Simulation summary

In2GaAsSb2 (P3m1)
functional: DFT-PBE
volume of the conventional unit cell (Z = 1): 192.4 Å³
volume per atom: 32.07 Å³

LuVO4 (lutetium vanadium oxide) (Cmcm)
functional: DFT (LDA)
volume of the conventional unit cell: 330.5 Å³
number of atoms in the cell: 24

ordered Mg0.5Cd0.25Zn0.25Se (Cm)
functional: DFT-r2SCAN
volume of the conventional unit cell (16 atoms): 414.5 Å³

HgF2 (mercury fluoride) (Pnma)
functional: DFT-PBEsol
volume of the conventional unit cell (Z = 4): 156.3 Å³
volume per atom: 13.03 Å³